DFT results

When a fluorine-on-tellurium substitution in tetragonal Ag2ZnSiTe4 [I-4] (in the growth that favours it most) is calculated with r²SCAN+rVV10 with HSE06 band edges, the defect formation energy at the valence band maximum (q = +1) is 1.28 eV and the defect formation energy at the valence band maximum (q = -1) is 3.32 eV.
We ran r²SCAN+rVV10 with HSE06 band edges on a cadmium monovacancy in monoclinic AgCdInSe3 [Cm] (in the growth that favours it most) (remark: further charges may be stable) and found that its defect formation energy at the valence band maximum (q = -1) is 1.56 eV and its defect formation energy at the valence band maximum (q = -2) is 2.02 eV.
When Ce on Tb's site in Rb2TbScTe4 [P2/m] (in the growth that favours it most) is calculated with r²SCAN+rVV10 with HSE06 band edges, the defect formation energy at the valence band maximum (q = +1) is -0.12 eV and the defect formation energy at the valence band maximum (q = 0) is 0.14 eV.
When a silicon-on-boron substitution in orthorhombic CaGaO(BO3) [Ccc2] (in the growth that favours it most) is calculated with r²SCAN with HSE06 band edges, the defect formation energy at the valence band maximum (q = +1) is -2.27 eV, the defect formation energy at the valence band maximum (q = 0) is 2.45 eV and the defect formation energy at the valence band maximum (q = -1) is 7.44 eV.
When a germanium monovacancy in monoclinic GeS [P2_1/m] (in the growth that favours it most) is calculated with r²SCAN+rVV10 with HSE06 band edges (remark: The perfect crystal gains by a distortion that a defect or a carrier set off in another calculation, so it is probably unstable at 0 K, and these numbers are for the undistorted form), the defect formation energy at the valence band maximum (q = 0) is 0.66 eV, the defect formation energy at the valence band maximum (q = -1) is 0.67 eV and the defect formation energy at the valence band maximum (q = -2) is 0.69 eV.
We ran r²SCAN with HSE06 band edges on an oxygen monovacancy in orthorhombic Sr2Bi2O7 [Imma] (site 8h at 0 0.09 0.27, in equilibrium with the phases into which the crystal would decompose) and found that its defect formation energy at the valence band maximum (q = +2) is -2.12 eV.
We ran r²SCAN+rVV10 with HSE06 band edges on interstitial H in SnS2 [R-3m] (in the growth that favours it most) (remark: further charges may be stable) and found that its defect formation energy at the valence band maximum (q = +1) is -0.52 eV and its defect formation energy at the valence band maximum (q = -1) is 3.70 eV.
When a lithium-on-zirconium substitution in polar orthorhombic ZrO2 (in the growth that favours it most) is calculated with r²SCAN with HSE06 band edges (remark: further charges may be stable), the defect formation energy at the valence band maximum (q = +1) is 3.59 eV, the defect formation energy at the valence band maximum (q = 0) is 4.54 eV, the defect formation energy at the valence band maximum (q = -1) is 5.67 eV, the defect formation energy at the valence band maximum (q = -2) is 7.53 eV and the defect formation energy at the valence band maximum (q = -3) is 8.88 eV.
When Cl on O's site in tetragonal YNbO4 [I41/a] (in the growth that favours it most) is calculated with r²SCAN with HSE06 band edges, the defect formation energy at the valence band maximum (q = 0) is 2.41 eV and the defect formation energy at the valence band maximum (q = -1) is 6.85 eV.
When a bismuth antisite on the tellurium site in monoclinic Bi2Te3 [C2/m] (site 4i at 0.43 0 0.14, in the growth that favours it most) is calculated with r²SCAN+rVV10 with HSE06 band edges, the defect formation energy at the valence band maximum (q = +1) is 0.46 eV and the defect formation energy at the valence band maximum (q = 0) is 0.99 eV.
When V on Hg's site in Hg4BeSe5 [I-4] (in the growth that favours it most) is calculated with r²SCAN+rVV10 with HSE06 band edges (remark: further charges may be stable), the defect formation energy at the valence band maximum (q = +3) is 0.45 eV, the defect formation energy at the valence band maximum (q = +2) is 0.21 eV and the defect formation energy at the valence band maximum (q = +1) is 0.17 eV.
We ran r²SCAN with HSE06 band edges on a silver monovacancy in monoclinic Ag2PO3F [C2/c] (site 4a at 0 0 0, in the growth that favours it most) (remark: further charges may be stable) and found that its defect formation energy at the valence band maximum (q = 0) is 0.55 eV and its defect formation energy at the valence band maximum (q = -1) is 1.82 eV.
When Sb on Te's site in InSiTe3 [P-31m] (in the growth that favours it most) is calculated with r²SCAN+rVV10 with HSE06 band edges, the defect formation energy at the valence band maximum (q = +1) is 0.84 eV, the defect formation energy at the valence band maximum (q = 0) is 1.05 eV and the defect formation energy at the valence band maximum (q = -1) is 1.36 eV.
When an oxygen-on-arsenic substitution in monoclinic BaGa2As2 [P2_1/c] (site 4e at 0.29 0.11 0.97, in the growth that favours it most) is calculated with r²SCAN+rVV10 with HSE06 band edges, the defect formation energy at the valence band maximum (q = +1) is 1.17 eV, the defect formation energy at the valence band maximum (q = -1) is 2.80 eV, the defect formation energy at the valence band maximum (q = -2) is 4.28 eV and the defect formation energy at the valence band maximum (q = -3) is 5.77 eV.
When a zirconium-on-scandium substitution in tetragonal BaLa2Sc2O7 [P4_2/mnm] (in the growth that favours it most) is calculated with r²SCAN with HSE06 band edges (remark: further charges may be stable), the defect formation energy at the valence band maximum (q = +1) is -4.08 eV and the defect formation energy at the valence band maximum (q = -1) is 6.79 eV.
We ran r²SCAN with HSE06 band edges on Li on Sr's site in SrGaTaO5 [C2/c] (in the growth that favours it most) and found that its defect formation energy at the valence band maximum (q = +2) is 1.77 eV, its defect formation energy at the valence band maximum (q = 0) is 2.67 eV and its defect formation energy at the valence band maximum (q = -1) is 3.88 eV.
We ran r²SCAN with HSE06 band edges on an oxygen antisite on the selenium site in tetragonal Y2Hf2O5Se2 [I4/mmm] (in the growth that favours it most) and found that its defect formation energy at the valence band maximum (q = 0) is 1.71 eV.
When a sulfur self-interstitial in monoclinic KHfS2F [P2_1/m] (in the growth that favours it most) is calculated with r²SCAN with HSE06 band edges, the defect formation energy at the valence band maximum (q = +2) is -0.02 eV and the defect formation energy at the valence band maximum (q = -1) is 3.58 eV.
When Sr on Cs's site in Cs2GeCl6 [Fm-3m] (in the growth that favours it most) is calculated with r²SCAN+rVV10 with HSE06 band edges (remark: further charges may be stable), the defect formation energy at the valence band maximum (q = +1) is -1.52 eV and the defect formation energy at the valence band maximum (q = -1) is 4.29 eV.
When an arsenic monovacancy in tetragonal CdAs2 [I4_122] (in the growth that favours it most) is calculated with r²SCAN+rVV10 with HSE06 band edges, the defect formation energy at the valence band maximum (q = +1) is 0.86 eV, the defect formation energy at the valence band maximum (q = 0) is 1.78 eV and the defect formation energy at the valence band maximum (q = -1) is 2.99 eV.
We ran r²SCAN with HSE06 band edges on a magnesium antisite on the scandium site in MgSc2Se4 spinel (in the growth that favours it most) (remark: further charges may be stable) and found that its defect formation energy at the valence band maximum (q = 0) is 1.11 eV and its defect formation energy at the valence band maximum (q = -1) is 1.28 eV.
We ran r²SCAN with HSE06 band edges on a silicon-on-arsenic substitution in monoclinic Ti2Ir2BiAs [Pm] (site 1a at 0.99 0 0.51, in the growth that favours it most) and found that its defect formation energy at the valence band maximum (q = 0) is 0.53 eV and its defect formation energy at the valence band maximum (q = -1) is 0.55 eV.
We ran r²SCAN+rVV10 with HSE06 band edges on Er on Ba's site in BaMg2Sb2 [P-3m1] (in the growth that favours it most) and found that its defect formation energy at the valence band maximum (q = +1) is -0.29 eV and its defect formation energy at the valence band maximum (q = 0) is 1.05 eV.
When a calcium self-interstitial in orthorhombic CaHfS3 [Pnma] (in the growth that favours it most) is calculated with r²SCAN with HSE06 band edges (remark: further charges may be stable), the defect formation energy at the valence band maximum (q = +2) is -0.83 eV, the defect formation energy at the valence band maximum (q = +1) is 1.49 eV and the defect formation energy at the valence band maximum (q = 0) is 3.82 eV.
We ran r²SCAN with HSE06 band edges on a europium-on-cadmium substitution in chalcopyrite CdSiAs2 (in the growth that favours it most) and found that its defect formation energy at the valence band maximum (q = +1) is 1.08 eV, its defect formation energy at the valence band maximum (q = 0) is 1.44 eV and its defect formation energy at the valence band maximum (q = -1) is 3.29 eV.
We ran r²SCAN+rVV10 with HSE06 band edges on an antimony antisite on the aluminum site in tetragonal ordered Ga0.5Al0.5Sb [I-42d] (in the growth that favours it most) (remark: further charges may be stable) and found that its defect formation energy at the valence band maximum (q = +2) is 0.52 eV, its defect formation energy at the valence band maximum (q = +1) is 0.88 eV, its defect formation energy at the valence band maximum (q = 0) is 1.72 eV, its defect formation energy at the valence band maximum (q = -1) is 3.00 eV, its defect formation energy at the valence band maximum (q = -2) is 4.25 eV and its defect formation energy at the valence band maximum (q = -3) is 6.12 eV.
We ran r²SCAN with HSE06 band edges on a barium monovacancy in monoclinic Ba2LaAg5S6 [C2/m] (in the growth that favours it most) (remark: further charges may be stable) and found that its defect formation energy at the valence band maximum (q = +2) is 1.75 eV and its defect formation energy at the valence band maximum (q = -2) is 2.56 eV.
We ran r²SCAN+rVV10 with HSE06 band edges on Dy on Cu's site in Cu3TaTe4 [P-43m] (in the growth that favours it most) and found that its defect formation energy at the valence band maximum (q = +2) is 1.41 eV, its defect formation energy at the valence band maximum (q = +1) is 1.89 eV, its defect formation energy at the valence band maximum (q = 0) is 3.08 eV, its defect formation energy at the valence band maximum (q = -1) is 4.64 eV and its defect formation energy at the valence band maximum (q = -2) is 6.80 eV.
We ran r²SCAN with HSE06 band edges on Si vacancy in thortveitite (Sc2Si2O7) [C2/m] (in the growth that favours it most) (remark: further charges may be stable) and found that its defect formation energy at the valence band maximum (q = -4) is 18.98 eV.
When a chlorine-on-selenium substitution in ullmannite-type BiIrSe (in the growth that favours it most) is calculated with r²SCAN with HSE06 band edges (remark: further charges may be stable), the defect formation energy at the valence band maximum (q = +1) is 0.68 eV and the defect formation energy at the valence band maximum (q = 0) is 1.84 eV.
When an antimony-on-tellurium substitution in wurtzite BeTe (in the growth that favours it most) is calculated with r²SCAN with HSE06 band edges, the defect formation energy at the valence band maximum (q = 0) is 1.41 eV and the defect formation energy at the valence band maximum (q = -1) is 1.65 eV.
When an oxygen monovacancy in orthorhombic BaBe2Si2O7 [Pmn2_1] (site 4b at 0.13 0.73 0.86, in the growth that favours it most) is calculated with r²SCAN with HSE06 band edges (remark: further charges may be stable), the defect formation energy at the valence band maximum (q = +2) is -5.86 eV, the defect formation energy at the valence band maximum (q = +1) is -1.90 eV and the defect formation energy at the valence band maximum (q = 0) is 1.40 eV.